DFT results

Crystal, Space group, Theory, Result
CdHgMg, I4mm, r²SCAN, volume of the conventional unit cell 379.1 Å³; number of formula units Z 6; volume per atom 21.06 Å³
monoclinic trinickel tetraselenide, -, SevenNet-l3i5 (machine-learned potential), volume of the conventional unit cell 234.7 Å³; number of formula units Z 2; volume per atom 16.76 Å³
In4ScLuO4, R-3m, r²SCAN, "volume of the unit cell (hexagonal axes, 30 atoms) 543.3 Å³"
Sb2TlP3, P-6m2, GGA-PBEsol, volume of the conventional unit cell 163.4 Å³; number of formula units Z 1
La2MoO6, I-42m, PBE0, conventional cell volume (Z = 2) 296.8 Å³; volume per atom 16.49 Å³
PdRhTi4, P4/mmm, mBEEF, volume of the unit cell 92.75 Å³; number of formula units Z 1
Na2MgZnAs2, P-4m2, GGA-PBEsol, cell volume V 129.1 Å³; number of formula units Z 1
In6Cs8Si7O26, Cm, r2SCANh, cell volume V (Z = 2) 1603 Å³; volume per atom 17.05 Å³
GeSiC, I-4m2, PET-OMat-S (machine-learned potential), conventional cell volume 170.4 Å³; number of formula units Z 4
Cu2CaP2, I4/mmm, HSE, volume of the conventional unit cell 157.9 Å³; number of formula units Z 2
Fe4O5, Cmcm, r2SCAN+U, unit cell volume 362.9 Å³; number of formula units Z 4; volume per atom 10.08 Å³
IrPt, Pmma, LDA, unit cell volume (Z = 2) 57.96 Å³